First-principles data

Ge1 Ta1 in Cmcm, orthorhombic by r²SCAN -> unit cell volume 133.8 Å³, number of formula units Z 4, volume per atom 16.72 Å³